| Crystal | Symmetry | Method | Result |
|---|---|---|---|
| C16H13NO2S | Cc | r2SCAN + SOC | valence spin splitting 0.00 meV; conduction spin splitting 0.00 meV |
| YBO3 (yttrium orthoborate) | Cmcm | r2SCAN meta-GGA | density 4.50 g/cm³; energy above competing phases -82 meV/atom; cohesive energy 7.14 eV/atom |